{"compound": "Fe11Si", "space_group": "Cmmm, no. 65", "method": "r²SCAN", "nearest neighbours (Fe–Fe) [Å]": 2.45, "nearest neighbours (Fe–Si) [Å]": 2.47}